DFT results

Task: estimate the r²SCAN result for Rb₂NaAgTiSe₄ (C222).
Answer: first-shell Se bond distance (max.) 2.833 Å